DFT results

Task: estimate the HSE result for K_i in monoclinic HfO2 (space group P21/c) (remark: further charges may be stable).
Answer: ZPL energy for hole capture by the 0 charge state 5.18 eV, reorganization energy for hole capture by the q = 0 defect 0.60 eV, mean phonon energy ħω for hole capture at q = 0 69 meV, lower limit of the Huang-Rhys parameter for hole capture at q = 0 8.7, ΔEb (classical, nonradiative hole capture, q = 0) 8.78 eV and luminescence band maximum for radiative capture of a hole by the defect with charge 0 4.58 eV

Q: What does r2SCAN+rVV10 give for LiEuBi (space group Pnma)?
A: The net magnetization is 2.33 Bohr magnetons per atom.

Q: What does r²SCAN give for Y8Ge5S (space group I-4)?
A: The calculated bandgap energy is 0.00 eV.

Q: What does r2SCAN+rVV10 shifted to the HSE06 gap give for C16H14F3N5O (space group P21)?
A: The threshold energy for direct absorption of 1 per micrometer is 4.50 eV, the calculated absorption onset relative to the band gap is 0.03 eV, the threshold energy for direct absorption of 10 per micrometer is 4.52 eV, the direct-transition absorption coefficient α(589 nm) is 0.00 per μm and the ideal solar cell efficiency for a 0.5 μm thick absorber with direct absorption only is 0.0 %.